{"compound": "Cd2SeS", "space_group": "I-42d", "method": "r2SCAN meta-GGA", "volume of the conventional unit cell [Å³]": 432.8, "number of formula units Z": 4, "volume per atom [Å³]": 27.05}
{"compound": "SnOsNbLi", "space_group": "F-43m", "method": "r2SCAN meta-GGA", "unit cell volume [Å³]": 253.7, "number of formula units Z": 4}
{"compound": "Al3GaAs2PSb", "space_group": "Pm", "method": "GFN1-xTB (tight binding)", "volume of the conventional unit cell [Å³]": 183.4, "number of formula units Z": 1}
{"compound": "Cu3S2Se", "space_group": "P3m1", "method": "r2SCAN meta-GGA", "unit cell volume (Z = 2) [Å³]": 217.7}
{"compound": "Al3GaBP5", "space_group": "R3m", "method": "GFN1-xTB (tight binding)", "volume of the conventional unit cell (hexagonal axes) [Å³]": 593.4, "number of formula units Z": 3, "volume per atom [Å³]": 19.78}
{"compound": "diamond-cubic Ge", "space_group": "Fd-3m", "method": "Tersoff (force field)", "volume of the unit cell (8 atoms) [Å³]": 181.0, "volume per atom [Å³]": 22.63}
{"compound": "IrFeTi2", "space_group": "Fm-3m", "method": "r2SCAN meta-GGA", "cell volume V (Z = 4) [Å³]": 228.2}
{"compound": "MoTiN", "space_group": "P4/nmm", "method": "optB86b-vdW", "unit cell volume (Z = 2) [Å³]": 70.62}
{"compound": "Sr6In2GaSi3", "space_group": "C2", "method": "r2SCAN meta-GGA", "unit cell volume [Å³]": 748.9, "number of formula units Z": 2}
{"compound": "GaAgAu4", "space_group": "P2/m", "method": "r2SCAN meta-GGA", "conventional cell volume (Z = 1) [Å³]": 103.1}
{"compound": "PbGa2ZnO6", "space_group": "P-6m2", "method": "r2SCAN meta-GGA", "cell volume [Å³]": 119.5, "number of formula units Z": 1}
{"compound": "RuAlCo8Ni6", "space_group": "I4/mmm", "method": "r2SCAN meta-GGA", "remark": "doubtful", "unit cell volume [Å³]": 354.0, "number of formula units Z": 2}
{"compound": "TiSe2", "space_group": "P63mc", "method": "r2SCAN+rVV10", "unit cell volume (Z = 2) [Å³]": 134.6}
{"compound": "ZnCaO2", "space_group": "R-3m", "method": "HSE06 hybrid DFT", "volume of the conventional unit cell (hexagonal axes, 12 atoms) [Å³]": 139.0}
{"compound": "VTe2", "space_group": "P63mc", "method": "DFT-LDA", "remark": "doubtful", "conventional cell volume (6 atoms) [Å³]": 138.7}
{"compound": "NiPd5Ru6", "space_group": "Immm", "method": "r2SCAN meta-GGA", "volume of the unit cell [Å³]": 331.8, "number of atoms in the cell": 24}